DFT results

## intermetallic Co2Ni5Pt (Pbam)
r2SCAN meta-GGA results
Co magnetic moment: 2.01 μ_B
Pt magnetic moment: 0.38 μ_B

## Ce2YN3 (Immm)
r2SCAN meta-GGA results
Ce magnetic moment: 0.57 μ_B